{"compound": "NiCdTl2F6", "space_group": "Fm-3m", "method": "r2SCAN+U", "mean atomic volume [Å^3/atom]": 15.2}
{"compound": "Cu2Au2Ga", "space_group": "C2/c", "method": "DFT (r2SCAN)", "mean atomic volume [Å^3/atom]": 14.6}
{"compound": "MgGe3Se6", "space_group": "R3", "method": "r2SCAN+rVV10", "mean atomic volume [Å^3/atom]": 23.8}
{"compound": "PAt3O4", "space_group": "P4/nmm", "method": "r2SCAN+rVV10", "mean atomic volume [Å^3/atom]": 28.1}